SrN₂O₆(111) on top of WS₂(0001)
functional: r²SCAN+rVV10
work of separation: 0.20 J/m²
shortest distance across: 3.02 Å
interface dipole: 0.01 eV

AgAl5Te8 (P-42m)
functional: HSE06 with spin–orbit coupling
undoped Seebeck coefficient (a, 900 K): -132 μV/K
undoped Seebeck coefficient (c, 900 K): -991 μV/K